First-principles data

1. fcc Tc: DFT (r2SCAN) unit cell volume (4 atoms) 56.94 Å³